Simulation summary

tetragonal ThRuSb<sub>2</sub> [P4/nmm, #129] | r2SCAN | enthalpy of formation: -0.73 eV/atom
tetragonal Fe<sub>2</sub>Ru<sub>9</sub>Cu [P4/mmm, #123], ε<sub>biax</sub> = -1.5% in the (001) plane | r2SCAN (remark: doubtful) | volume per atom: 13.1 Å³/atom
Ru2CoAl3 [P4/nmm] | LDA (remark: doubtful: it includes the strain energy of another functional's geometry) | enthalpy of formation: -0.65 eV/atom
tetragonal SrScPt<sub>2</sub> [P4/mmm, #123] | r2SCAN | L* (CIELAB colour): 79 | CIE a*: -2 | b*: 14 | CIE 1976 a,b chroma: 14
orthorhombic NbRuP [Pnma, #62] | r2SCAN + spin-orbit coupling (remark: The undoped crystal's own electrons and holes change the coefficient by 10 μV/K or more up to 10²¹ per cm³ at 300 K, up to 10²¹ at 600 K and up to 10²¹ at 900 K, and the second set's often at heavier doping and lower temperature too. Those values, of which some even have their sign reversed, hang on the overlap, and on giving electrons and holes the same relaxation time. r2SCAN can close a real gap. HSE06 gives these bands no gap) | intrinsic σ/τ along the a axis at 300 K: 91 ×10¹⁸ per Ω m s | intrinsic σ/τ along the a axis at 600 K: 92 ×10¹⁸ per Ω m s | intrinsic σ/τ along the a axis at 900 K: 93 ×10¹⁸ per Ω m s | intrinsic electrical conductivity in the b direction divided by the relaxation time at 300 K: 90 ×10¹⁸ per Ω m s | intrinsic electrical conductivity in the b direction divided by the relaxation time at 600 K: 92 ×10¹⁸ per Ω m s | intrinsic electrical conductivity in the b direction divided by the relaxation time at 900 K: 97 ×10¹⁸ per Ω m s
La3Co [P63/mcm] | r2SCAN | N(E<sub>F</sub>): 1.18 per eV per atom
monoclinic Rb<sub>2</sub>HfCl<sub>2</sub>I<sub>4</sub> [C2/m, #12], -0.5% [100] uniaxial strain | HSE06 (remark: without LO-TO splitting) | highest-frequency Γ mode without LO–TO splitting: 287 cm⁻¹
tetragonal Li<sub>3</sub>Be<sub>2</sub>(PO<sub>4</sub>)F<sub>4</sub> [I-4, #82] | r2SCAN | density ρ: 2.48 g cm⁻³ | formation energy with respect to competing phases: 43 meV atom⁻¹ | E<sub>coh</sub>: 5.16 eV/atom
Ti7SiN8 [Fm-3m] | r2SCAN | average linear TEC at T = 1000 K: 11.1 ×10⁻⁶ K⁻¹ | average linear TEC at T = 1300 K: 11.4 ×10⁻⁶ K⁻¹
tetragonal Cr<sub>3</sub>MnNi<sub>12</sub> [P4/mmm, #123] | r2SCAN | m(Mn): 3.57 μB
orthorhombic YAlO<sub>3</sub>(100) with a hexagonal NbN(10-10) overlayer | r2SCAN+rVV10 with HSE06 band edges (remark: this method failed a lab check: a barrier's change between two metals on one substrate) | electron injection barrier: 4.07 eV | hole injection barrier: 3.28 eV
orthorhombic La<sub>2</sub>AgScTe<sub>5</sub> [Cmc2<sub>1</sub>, #36] | r2SCAN+rVV10 shifted to the HSE06 gap | refractive index at 589 nm for light polarized along a: 3.78 | index of refraction for b-polarized light (589 nm): 4.26 | real part of the refractive index for E ∥ c at 589 nm: 4.14
monoclinic Na<sub>2</sub>NpTe<sub>3</sub> [C2/m, #12] | r2SCAN+rVV10 | VB1–VB2 splitting in the spin channel of the VBM: 0.00 eV
monoclinic C<sub>14</sub>H<sub>12</sub>F<sub>2</sub>N<sub>4</sub>O<sub>4</sub> [Cc, #9] | r2SCAN + spin-orbit coupling | valence-band spin splitting: 0.00 meV | conduction-band spin splitting: 0.00 meV
orthorhombic Ca<sub>2</sub>Mn<sub>2</sub>As<sub>2</sub>PH [Cmcm, #63] | r2SCAN | volume per atom: 20.3 Å³/atom
monoclinic La<sub>6</sub>As<sub>2</sub>PTe<sub>3</sub> [C2/m, #12] | r2SCAN+rVV10 | imaginary part of the dielectric constant due to interband transitions at 3 eV: 5.8 | imaginary part of the dielectric constant due to interband transitions at 5 eV: 8.6